DFT results

| formula | space group | case | theory | remark | result |
|---|---|---|---|---|---|
| YFe6Al6 | Immm | double counting: fixed, kelvin: 600 | PBEsol+DMFT at 600 K with a fixed double counting | - | relative DMFT spectral weight of the magnetic ions at the poorer gap edge (taken as 0 for no gap or a gap set by a wide band) 0.0 % |
| CaAgSb | F-43m | - | a learned potential, quasi-harmonic to first order, on a structure that the potential relaxed and DFT didn't | - | mean linear thermal expansivity at 300 K calculated with a machine-learned force field (MLFF) 16.9 ×10⁻⁶ K⁻¹; mean linear thermal expansion coefficient from 300 to 1000 K predicted by a machine-learning potential 17.3 ×10⁻⁶ K⁻¹; thermodynamic Grüneisen parameter at 300 K computed with a machine-learned interatomic potential 1.84; αV KT (300 K, ML potential) 2.87 MPa/K; linear thermal expansion coefficient along the a axis at 300 K from a machine-learning potential 16.9 ×10⁻⁶ K⁻¹; MLIP-predicted axial thermal expansion coefficient αb at 300 K 16.9 ×10⁻⁶ K⁻¹ |
| Na2Pd3Se4 | Fmmm | - | HSE | - | calculated band gap 1.03 eV |
| MnPdPt | P4/mmm | - | r²SCAN | - | crystal density 13.36 g/cc; energy relative to competing phases 54 meV/atom; atomization energy per atom 4.81 eV/atom; D(EF) 0.27 per eV per atom |
| half-Heusler lithium zinc nitride | - | - | HSE | - | magnetic moment per atom 0.00 μ_B/atom |
| Ca4MgCdSb4 | Cm | - | r²SCAN with spin-orbit coupling | - | αR (CBM, r2SCAN) 0.09 eV Å; fraction of the CBM spin texture along a single axis (r2SCAN) 98 %; overall proportion of CBM spin polarization along one axis from r2SCAN 98 %; r2SCAN VBM valley splitting 0.000 meV |
| CaAu | Cmcm | - | r²SCAN+rVV10, for the best-conducting or the mean polarisation | - | lowest plasmon energy for the most conductive or the average polarisation 8.22 eV |
| TiW4 | I4/mmm | - | GGA-PBE | - | magnetic moment per atom 0.00 μ_B/atom |
| BeSi4As2 | I41/amd | - | r²SCAN | - | crystal density 3.30 g/cc; energy relative to competing phases 14 meV/atom; atomization energy per atom 4.19 eV/atom |
| HfZrTiGeO8 | I-4 | - | WC | doubtful: it includes the strain energy of another functional's geometry | enthalpy of mixing ΔH_mix from the I-4 end members HfZrTi2O8 and HfZrGe2O8 -7.862 meV/atom |
| Li3AlSe3 | P3m1 | - | r²SCAN | - | calculated band gap 1.61 eV |
| Ga2TeSe | R3m | two-dimensional (2D) nanosheet, 1 layer | PET-OMat-S+D3(BJ) (machine-learned potential) | - | energy of cleavage 0.30 J/m2 |
| HfNiGe | F-43m | - | PET-OMat-S (machine-learned potential) | - | heat of formation -0.74 eV/atom |
| niobium oxytrichloride | Cc | (0 1 0)-oriented surface | r²SCAN+rVV10 | - | surface IP 8.21 eV |
| Li2MnVF6 | P2/c | - | r²SCAN+U | - | calculated band gap 2.79 eV |
| KPd2O3 | R-3m | - | HSE | - | calculated band gap 1.83 eV |